First-principles data

Task: estimate the DFT-HSE06 result for tetragonal KAg2PS4 (space group I-42m, No. 121).
Answer: volume of the unit cell (Z = 2) 370.1 Å³

Task: estimate the r²SCAN+rVV10 result for trigonal Cs3BaMg2Br9 (space group P-3m1, No. 164).
Answer: cell volume V (Z = 1) 530.2 Å³

Q: What does HSEsol give for tetragonal CaPt3B (space group P4mm, No. 99)?
A: The volume of the unit cell is 76.33 Å³ and the number of atoms in the cell is 5.

Q: What does r²SCAN+rVV10 give for monoclinic C20H16N2 (space group P21, No. 4)?
A: The conventional cell volume (Z = 2) is 721.2 Å³.

Q: What does r²SCAN+rVV10 give for monoclinic Sn2OF2 (space group C2/m, No. 12)?
A: The unit cell volume is 360.8 Å³ and the number of formula units Z is 4.

Task: estimate the AM05 result for tetragonal CaRhNiGa2 (space group I-4m2, No. 119).
Answer: unit cell volume 169.9 Å³ and number of formula units Z 2

Q: What does DFT (LDA) give for orthorhombic Ca2MgSbAs (space group Cmc21, No. 36)?
A: The conventional cell volume is 506.3 Å³, the number of formula units Z is 4 and the volume per atom is 25.32 Å³.

Task: estimate the DFT (LDA) result for InLiO2 (space group P63/mmc).
Answer: volume of the unit cell 104.8 Å³ and number of atoms in the cell 8

Task: estimate the DFT-r2SCAN result for tetragonal Li4PdH4 (space group P4/nmm, No. 129).
Answer: conventional cell volume (Z = 2) 164.5 Å³

Q: What does DFT-PBEsol give for tetragonal Cs2NaInBr2Cl4 (space group I4/mmm, No. 139)?
A: The unit cell volume (20 atoms) is 613.3 Å³.

Task: estimate the DFT-r2SCAN result for rhombohedral Co2FeRhSe6 (space group R3, No. 146).
Answer: volume of the unit cell (hexagonal axes) 521.1 Å³ and number of atoms in the cell 30

Q: What does DFT-PBEsol give for orthorhombic HfTiN2 (space group Pmma, No. 51)?
A: The unit-cell volume (8 atoms) is 83.70 Å³ and the volume per atom is 10.46 Å³.